1. tetragonal AgHg₂InSe₄ in I4̄2m: DFT (PBEsol) (remark: without LO-TO splitting) maximum zone-center phonon frequency (no LO-TO splitting) 198 1/cm
2. trigonal Cu₂Ga₂Sn in P3̄m1: r2SCAN meta-GGA (remark: without LO-TO splitting) maximum zone-center phonon frequency (no LO-TO splitting) 176 1/cm
3. trigonal Sr₂CN₂F₂ in P3̄m1: PET-MAD-S 1.6 (machine-learned potential) (remark: without LO-TO splitting) maximum zone-center phonon frequency (no LO-TO splitting) 2066 1/cm
4. tetragonal La₄AgAl in P4/mmm: MACE-MPA-0 (machine-learned potential) (remark: without LO-TO splitting) maximum zone-center phonon frequency (no LO-TO splitting) 196 1/cm
5. RuCu2Al2 in P3m1: DFT (PBEsol) (remark: without LO-TO splitting) maximum zone-center phonon frequency (no LO-TO splitting) 390 1/cm
6. trigonal Ti₂MoVN₄ in P3m1, fixed Cr₂MoVN₄ cell: DFT (PBEsol) (remark: without LO-TO splitting) maximum zone-center phonon frequency (no LO-TO splitting) 724 1/cm
7. tetragonal Ta₃MoO₈ in I4/mmm: SevenNet-l3i5 (machine-learned potential) (remark: without LO-TO splitting) maximum zone-center phonon frequency (no LO-TO splitting) 534 1/cm
8. tetragonal AgInSnTe₄ in I4̄: r2SCAN+rVV10 (remark: without LO-TO splitting) maximum zone-center phonon frequency (no LO-TO splitting) 191 1/cm
9. MgGaVO4 in P4122: r2SCAN+U (remark: without LO-TO splitting) maximum zone-center phonon frequency (no LO-TO splitting) 725 1/cm
10. Ag2PO3F in C2/c: r2SCAN meta-GGA (remark: without LO-TO splitting) maximum zone-center phonon frequency (no LO-TO splitting) 1090 1/cm
11. tetragonal Mo₂CuAl in P4/mmm: r2SCAN meta-GGA (remark: without LO-TO splitting) maximum zone-center phonon frequency (no LO-TO splitting) 348 1/cm
12. trigonal CaZn₂As₂ in P3̄m1: r2SCAN meta-GGA (remark: without LO-TO splitting) maximum zone-center phonon frequency (no LO-TO splitting) 217 1/cm
13. triclinic C₁₄H₂₂Cl₂Cu₂N₄O₂ in P1̄: rVV10 (remark: without LO-TO splitting) maximum zone-center phonon frequency (no LO-TO splitting) 3173 1/cm
14. tetragonal AlB₄N₅ in I4̄: PET-MAD-S 1.6 (machine-learned potential) (remark: without LO-TO splitting) maximum zone-center phonon frequency (no LO-TO splitting) 1051 1/cm
15. orthorhombic RhIn₂ in Cmc2₁, +3% [001] uniaxial strain, lateral dimensions fixed: HSE06 hybrid DFT (remark: without LO-TO splitting) maximum zone-center phonon frequency (no LO-TO splitting) 208 1/cm
16. rhombohedral BaSrF₂ in R3̄m, +1.5% biaxial strain parallel to (0001): BLYP (remark: without LO-TO splitting) maximum zone-center phonon frequency (no LO-TO splitting) 274 1/cm
17. rhombohedral MgHg₃S₂Te₂ in R3m: PET-OMAD-S (machine-learned potential) (remark: without LO-TO splitting) maximum zone-center phonon frequency (no LO-TO splitting) 335 1/cm
18. orthorhombic Hg₄Se₃S in Amm2, at 1 GPa: Stillinger-Weber (force field) (remark: without LO-TO splitting) maximum zone-center phonon frequency (no LO-TO splitting) 349 1/cm
19. tetragonal WNi₆Zn in P4/mmm, +1% biaxial strain parallel to (001): r2SCAN meta-GGA (remark: without LO-TO splitting) maximum zone-center phonon frequency (no LO-TO splitting) 281 1/cm
20. orthorhombic Mo₃Ge₄Si₂ in C222: DFT (PBEsol) (remark: without LO-TO splitting) maximum zone-center phonon frequency (no LO-TO splitting) 373 1/cm
21. tetragonal CaGa₂SiN₄ in I4̄2m, at 12 GPa: r2SCAN meta-GGA (remark: without LO-TO splitting) maximum zone-center phonon frequency (no LO-TO splitting) 911 1/cm
22. Sc2Te3 in R-3: r2SCAN+rVV10 (remark: without LO-TO splitting) maximum zone-center phonon frequency (no LO-TO splitting) 281 1/cm
23. Ti2Co2Cu in Immm, on the lattice of Ti2Co2Al: PET-OMat-S (machine-learned potential) (remark: without LO-TO splitting) maximum zone-center phonon frequency (no LO-TO splitting) 300 1/cm
24. orthorhombic LiLu₂O₃H in Immm, fixed LiLa₂O₃H cell: DFT (PBEsol) (remark: without LO-TO splitting) maximum zone-center phonon frequency (no LO-TO splitting) 1405 1/cm